Calculated properties

We ran r2SCAN on Ba5Sn2 (Ibam) and found that its total magnetic moment per atom is 0.00 μ_B/atom.
When BiSiTe3 (P-31m) is calculated with r²SCAN and r²SCAN+rVV10, the highest polar LO phonon frequency is 354 1/cm.
When ZrGeSi (041) (Cmcm) is calculated with r2SCAN, the work function is 4.61 eV.
We ran r2SCAN on Ac(BH$_{4}$)$_{3}$ (Fm$\bar{3}$c) and found that its H-site field-gradient asymmetry parameter is 0.17, its unsigned quadrupole coupling constant (QCC) of H is 0.121 MHz and its maximum hydrogen nuclear quadrupole resonance (NQR) frequency is 0.096 MHz.
When EuGdMg$_{2}$ (P4/mmm) is calculated with r2SCAN, the wavelength of the dip in R(λ) is 460 nm and the reflectance at the local minimum of the reflection spectrum is 44 %.
We ran r²SCAN+rVV10 with HSE06 band edges on Sb on Se's site in 2H-WSe2 (P63/mmc) and found that its acceptor ionization energy (-/0) is 0.09 eV and its acceptor level (-/0) below E$_{c}$ is 1.41 eV.
When In$_{2}$MoSbO$_{8}$ (Cmmm) (600 K) is calculated with r²SCAN+U, the frequency at 50% cumulative lattice thermal conductivity is 89 1/cm and the frequency at 90% cumulative lattice thermal conductivity is 233 1/cm.
We ran r²SCAN+U on K$_{2}$Ni$_{2}$Si$_{2}$O$_{7}$ (P6$_{3}$/mcm) and found that its site magnetic moment (max.) is 1.73 μ_B, its net magnetization is 0.00 T and its energy by which FM order is favored over the best competing order is -3 meV per magnetic atom.
We ran HSE03 on AuCu$_{2}$AsTe$_{4}$ (I$\bar{4}$2m) and found that its volume per atom is 27.9 Å^3/atom.
When the (011) surface of Na2ZrGe2O7 (P-1) (ending in O over Zr, from the bulk band edges) is calculated with r2SCAN, the E$_{vac}$ − E$_{VBM}$ is 6.12 eV.
When herzenbergite (SnS) is calculated with HSE06+SOC, the S (undoped, 600 K) is -68 μV/K and the S (undoped, 900 K) is -57 μV/K.
We ran r²SCAN with HSE06 band edges on nitrogen on the oxygen site (NO) in Sr$_{2}$O(CN$_{2}$) (R$\bar{3}$m) (at the allowed chemical potentials that minimize its formation energy) and found that its formation energy at the VBM for charge state -1 is 3.21 eV.
When n-type carriers in beta-Ag$_{2}$MoO$_{4}$ is calculated with r²SCAN+SOC, the highest power factor normalised by the relaxation time at 300 K is 5.8 ×10¹⁰ W/(m K² s), the highest power factor normalised by the relaxation time at 600 K is 14 ×10¹⁰ W/(m K² s) and the highest power factor normalised by the relaxation time at 900 K is 22 ×10¹⁰ W/(m K² s).
When Ca(PF6)2 (P-4m2) is calculated with r²SCAN+rVV10 shifted to the HSE06 gap, the long-wavelength limit of the optical refractive index n$_{∞}$ is 1.37, the electronic part of the relative permittivity (ε$_{el}$) is 1.89, the index of refraction at 589 nm is 1.38, the long-wavelength Δn is 0.002, the refractive-index anisotropy at 589 nm is 0.002 and the Abbe number V$_{d}$ is 140.
We ran r²SCAN+U+rVV10 on KAgMoBr$_{6}$ (C2/c) and found that its average net Bader charge per K atom is 0.85 e, its average net Bader charge per Ag atom is 0.68 e, its average net Bader charge per Mo atom is 1.57 e and its average net Bader charge per Br atom is -0.52 e.
When TaV$_{3}$Se$_{8}$ (R$\bar{3}$m) is calculated with HSE06, the calculated band gap E$_{g}$ is 0.00 eV.
When CaAg2InCl8 (P2/m) is calculated with r²SCAN+rVV10 shifted to the HSE06 gap, the calculated absorption onset relative to the band gap is 0.04 eV, the direct absorption onset at α = 10 μm⁻¹ is 0.73 eV, the direct optical absorption coefficient α at λ = 589 nm is 9.1 per μm and the limiting efficiency of a 0.5-micrometre-thick solar cell based on the direct absorption spectrum is 19.2 %.
When V$_{3}$CrB$_{4}$ (Pmm2) is calculated with r2SCAN, the density of states at the Fermi level is 0.38 per eV per atom.
We ran HSE06+SOC on electrons in RbAgF3 (I4/mcm) and found that its highest power factor normalised by the relaxation time at 300 K is 1.0 ×10¹⁰ W/(m K² s), its highest power factor normalised by the relaxation time at 600 K is 1.4 ×10¹⁰ W/(m K² s) and its highest power factor normalised by the relaxation time at 900 K is 0.48 ×10¹⁰ W/(m K² s).
When n-type carriers in pseudobrookite Sc$_{2}$TiO$_{5}$ is calculated with r²SCAN+SOC, the highest power factor normalised by the relaxation time at 300 K is 19 ×10¹⁰ W/(m K² s), the highest power factor normalised by the relaxation time at 600 K is 28 ×10¹⁰ W/(m K² s) and the highest power factor normalised by the relaxation time at 900 K is 27 ×10¹⁰ W/(m K² s).
When WTeS (F$\bar{4}$3m) is calculated with r2SCAN, the net magnetization is 0.058 T and the spin polarization at E$_{F}$ is 25 %.
When Mg$_{5}$SnO$_{4}$(BO$_{3}$)$_{2}$ (P2/m) is calculated with r2SCAN, the mass per unit volume is 3.93 g/cc, the ΔE vs. competing phases is 46 meV atom⁻¹ and the cohesive energy is 5.63 eV atom⁻¹.
Measurements on EuTe (Fm-3m) find a C44 of 16.3 GPa (77.6 K). We ran rVV10 on rock-salt EuTe (Fm-3m) and found that its elastic stiffness coefficient c$_{33}$ is 99.2 GPa, its elastic stiffness coefficient c$_{44}$ is 15.3 GPa and its elastic stiffness coefficient c$_{66}$ is 15.3 GPa.
We ran PBEsol on CuInSTe (I2$_{1}$2$_{1}$2$_{1}$) (remark: without LO-TO splitting) and found that its highest phonon wavenumber at q = 0 (without LO–TO splitting) is 277 1/cm.